[r²SCAN with HSE06 band edges] topaz-type Al2GeO4F2, Ga_Ge (remark: further charges may be stable): free-to-bound emission linewidth at 300 K (electron capture in charge state 0) = 0.82 eV
[r²SCAN+U] Zn3MnF8 (Cm, monoclinic): 1D u_rms(Zn) at 0 K = 0.044 Å, 1D u_rms(Mn) at 0 K = 0.047 Å, 1D u_rms(F) at 0 K = 0.071 Å
[DFT-HSE06] CaCu2GaSi (I4mm, tetragonal): density of states N(E) averaged over approximately EF ± 0.2 eV = 0.303 states/eV per atom
[PET-OMat-S (machine-learned potential)] Pt4Cu (R-3m, rhombohedral): isotropic shear modulus μ (Hill approximation) = 57.03 GPa, modulus of elasticity (Hill average) = 157.4 GPa, second-order elastic constant C11 = 334.7 GPa, second-order elastic constant C12 = 171.3 GPa, second-order elastic constant C13 = 162.9 GPa, second-order elastic constant C33 = 300.6 GPa
[DFT-PBEsol] ordered Sr0.5Ca0.5CuSi (P4mm, tetragonal): lowest Γ-point phonon frequency excluding acoustic modes (imaginary reported as negative) = 79.49 cm-1, phonon contribution to the basal-plane electrical resistivity at 300 K = 16.91 micro-ohm cm, ρc (phonon-limited, 300 K) = 101.9 micro-ohm cm, electron-phonon mass enhancement parameter λ = 0.347, electron mean free path at 300 K = 7.381 nm
[DFT-r2SCAN] Li3GaN2 (Ia-3): electron band mass = 0.36 m0
[DFT-r2SCAN] Ca2Ni3PtSi4 (P-4m2, tetragonal): E_form = -0.73 eV/atom
[r²SCAN+rVV10] amorphous Ta58Pb36Nb6 oxide (remark: a learned potential made the glass): mass density = 7.805 g/cc, elastic modulus = 55.740 GPa, average number of nearest neighbors per cation = 5.694, average bond length = 2.179 Å, energy of formation ΔEf = -2.626 eV/atom